Calculated properties

FeF3·9H2O [R3] by r2SCAN+U+rVV10 → unit cell volume (hexagonal axes, Z = 3) 818.4 Å³
Ti3V3GeSi2 [P-6] by SevenNet-0 (machine-learned potential) → unit cell volume 131.4 Å³, number of atoms in the cell 9